Computed values

According to r2SCAN, LaZr₄N₆ in Cmcm has an absorption of a small sphere in water (400 to 700 nm) of 2.8 μm²/μm³ and an absorption of a small sphere in water (700 to 1350 nm) of 14 μm²/μm³.